Q: What does r2SCAN+rVV10 shifted to the HSE06 gap give for Cs1 Li1 S3 U1 [Cmcm]?
A: The calculated absorption onset relative to the band gap is 0.13 eV, the lowest photon energy with direct absorption coefficient α_dir ≥ 10 μm⁻¹ is 3.00 eV, the direct absorption coefficient at 589 nm is 0.00 per μm and the ideal PCE at 0.5 μm absorber thickness (direct transitions only) is 6.8 %.

Task: estimate the r2SCAN+U+rVV10 shifted to the HSE06 gap result for K2WCl6 [C2/m].
Answer: calculated absorption onset relative to the band gap 0.22 eV, lowest photon energy with direct absorption coefficient α_dir ≥ 10 μm⁻¹ 2.90 eV, direct absorption coefficient at 589 nm 0.00 per μm and ideal PCE at 0.5 μm absorber thickness (direct transitions only) 9.5 %